Within r²SCAN, ScRhAu4 (space group C2/m) is found to have a nearest neighbours (Au–Au) of 2.80 Å and a nearest neighbours (Sc–Rh) of 2.80 Å.

Within r²SCAN, Ni4Pr3Ge4 (space group Immm, orthorhombic) is found to have an electrons per atom (filled shells, Ge 4p) of 3.0 and a band centre from the Fermi level (filled shells, Ge 4p) of -2.91 eV.

Within r²SCAN, In3Ir (space group Pnma, orthorhombic) (at 300 K) (remark: metallic, and in good metals electrons carry most of the heat; the lattice part leaves out scattering by electrons, so may be too high) is found to have a lattice thermal conductivity of 2.1 W/(m K), an isotopically pure lattice thermal conductivity of 2.1 W/(m K), a lattice thermal conductivity in 100 nm grains of 1.5 W/(m K), a lattice thermal diffusivity of 1.1 mm²/s, an isochoric heat capacity of 1.93 MJ/(m³ K) and a heat capacity weighted anharmonic linewidth percent of frequency of 2.3.

Within r²SCAN, CuPt2Mg4 (space group R-3m, rhombohedral) is found to have a shear modulus of 29.4 GPa, a Young's modulus of 79.6 GPa, a Poisson ratio of 0.35, a density of 7.58 g/cm³, a hydrostatic bulk modulus of 89.5 GPa and a universal anisotropy index of 0.57.

SnRh6La2B (space group R-3m, rhombohedral) was studied in r²SCAN, where its plasma frequency equals 3.13 eV, its rms Fermi velocity equals 3.28 ×10⁵ m/s, its resistivity times mean free path equals 18.3 ×10⁻¹⁶ Ω m², its lowest plasma frequency equals 2.52 eV, its highest plasma frequency equals 3.39 eV and its resistivity times mean free path along best axis equals 16.2 ×10⁻¹⁶ Ω m².

Within r²SCAN, ScAg2SrF8 (space group P-1, triclinic) is found to have a distance to the next valence band of its spin of 0.31 eV.

An excess electron self-trapped as a small polaron in AlSiO3 (space group P-31m, trigonal) was studied in r²SCAN, where its trapping energy equals 1.11 eV, its level below conduction band equals 2.55 eV and its distortion energy equals 1.44 eV.

Ni7W (space group P-6m2, hexagonal) (+1.5% uniaxial strain along [1-100]) was studied in r²SCAN, where its density of states within about 0.2 eV of the Fermi level equals 0.918 states/eV per atom, its energy relative to the unstrained cell equals 1.970 meV/atom and its uniaxial stress, positive in tension equals 3.948 GPa.

Within r²SCAN, Cu2Gd (space group Imma, orthorhombic) is found to have an elastic constant (C44) of 15.9 GPa, an elastic constant (C55) of 27.9 GPa and an elastic constant (C66) of 15.7 GPa.

Within r²SCAN, Ga2Ca4N (space group I41/amd, tetragonal) is found to have a nearest neighbours (Ca–N) of 2.35 Å and a nearest neighbours (Ga–Ga) of 2.99 Å.

Within r²SCAN, Co3TaB2 (space group P6/mmm, hexagonal) is found to have a permittivity at 633 nm (ε1) of -4.1 and a permittivity at 633 nm (ε2) of 22.

amorphous Si61H34C5 at 2.059 g/cm³ was studied in r2SCAN+rVV10 (remark: a learned potential made the glass; the alloy has partly unmixed), where its harmonic heat capacity (100 K) equals 0.354 J/(g K), its harmonic heat capacity (150 K) equals 0.539 J/(g K), its harmonic heat capacity (200 K) equals 0.683 J/(g K), its harmonic heat capacity (250 K) equals 0.790 J/(g K), its harmonic heat capacity (300 K) equals 0.869 J/(g K) and its harmonic heat capacity (400 K) equals 0.976 J/(g K).

Within r²SCAN, Hf6ZrIn (space group Amm2) is found to have a unscreened plasma energy of free electrons of 2.90 eV, a least unscreened plasma energy over polarisations of 2.19 eV, a lowest plasmon of 16.42 eV, a plasmonic quality −ε1/ε2 at 633 nm of 0.08, a sunlight absorbed by an opaque piece of 39 % and a daylight through a 10 nm film of 22 %.

GeSe2 (space group Ibam) was studied in HSE06 with spin–orbit coupling, where its undoped conductivity over relaxation time (a, 900 K) equals 0.00012 ×10¹⁸ per Ω m s, its undoped conductivity over relaxation time (b, 900 K) equals 0.00013 ×10¹⁸ per Ω m s and its undoped conductivity over relaxation time (c, 900 K) equals 0.00011 ×10¹⁸ per Ω m s.

Within r²SCAN, Ag2Y2Sr (space group P4/mbm, tetragonal) is found to have an interband ε2 (3 eV) of 4.7 and an interband ε2 (5 eV) of 4.7.

Within r²SCAN, Ca2Ni4As3P (space group P-4m2) is found to have a shear modulus of 42.0 GPa, a Young's modulus of 112 GPa, a Poisson ratio of 0.33, a density of 6.02 g/cm³, a hydrostatic bulk modulus of 112 GPa and a universal anisotropy index of 0.12.

Within r²SCAN, GaCd2AgS4 (space group I-42m, tetragonal) is found to have a highest mode slope of 8.0 cm-1/GPa, a highest mode Gruneisen parameter of 1.51, a least Gruneisen parameter of modes from 50 cm-1 of -0.5 and a bulk modulus of 64 GPa.

Within r2SCAN+rVV10, C13H9Fe2NO6S (space group P-1, triclinic) is found to have a quadrupole coupling size (S) of 24.8 MHz and a highest NQR line (S) of 13.5 MHz.

Within MEAM (force field), CuCo (space group R-3m, rhombohedral) is found to have a volume of 12 Å³ per atom.

SnScY (space group P4/nmm, tetragonal) was studied in HSEsol, where its lowest optical phonon at the zone centre (negative if imaginary) equals 80.84 cm⁻¹.

VCo5Al4 (space group P4/mmm) was studied in r²SCAN (remark: metallic, and in good metals electrons carry most of the heat), where its bulk over shear modulus equals 1.66, its longitudinal sound speed equals 7.11 km/s, its transverse sound speed equals 4.10 km/s, its mean sound speed equals 4.56 km/s, its Debye temperature equals 600 K and its minimum lattice thermal conductivity equals 1.7 W/(m K).

C3H10N2O2 (space group Pna21, orthorhombic) was studied in r2SCAN+rVV10, where its electron mass (along a) equals 0.77 m_e, its electron mass (along b) equals 1.4 m_e and its electron mass (along c) equals 5.3 m_e.

Within r2SCAN+rVV10, CoSbSe (space group P213, cubic) is found to have a volume of 18 Å³ per atom.

Within r²SCAN, Zn2AgSr2 (space group C2/m, monoclinic) is found to have a resistivity times mean free path along worst axis of 37.4 ×10⁻¹⁶ Ω m².

Co3YB2 (space group P6/mmm, hexagonal) (at 20 GPa) was studied in PET-OMat-S (machine-learned potential), where its lowest optical phonon at the zone centre (negative if imaginary) equals 173.2 cm⁻¹.

CuCsF4 (space group I4/mcm, tetragonal) was studied in r²SCAN, where its nearest neighbours (Cu–F) equals 1.75 Å and its nearest neighbours (Cs–F) equals 3.01 Å.

Pt5Pd5Ba2 (space group Pmmm, orthorhombic) was studied in r²SCAN, where its mean interband ε2 from 800 to 2500 nm equals 33.

Li2Ba2Pb7P12O40 (space group P-1, triclinic) was studied in HSE, where its theoretical least direct gap equals 5.45 eV, its theoretical band gap with spin-orbit coupling equals 5.00 eV and its theoretical least direct gap with spin-orbit coupling equals 5.00 eV.

Within r2SCAN+rVV10 with HSE06 band edges, the point defect Pr_Sm in Bi4Au3Sm3 (space group I-43d, cubic) (in the growth that favours it most) is found to have a formation energy with Fermi level in mid gap of 0.00 eV.

Within r²SCAN, Ga3PtPd2Sc3 (space group P-62m, hexagonal) is found to have a shear modulus of 38.7 GPa, a Young's modulus of 105 GPa, a Poisson ratio of 0.36, a density of 8.05 g/cm³, a hydrostatic bulk modulus of 119 GPa and a universal anisotropy index of 0.87.

Eu2MnB2O6 (space group C2/m, monoclinic) was studied in r2SCAN+U, where its formation energy equals -2.9 eV per atom.

PtCa2H4 (space group I4/mmm, tetragonal) was studied in HSE, where its volume equals 12 Å³ per atom.